Simulation summary

r2SCAN gives IrPd3Al4 (P4/mmm) a conventional cell volume of 112.0 Å³, a number of atoms in the cell of 8 and a volume per atom of 14.00 Å³.
r2SCAN gives Li2SnTeO6 (C2) a unit cell volume (Z = 2) of 233.2 Å³ and a volume per atom of 11.66 Å³.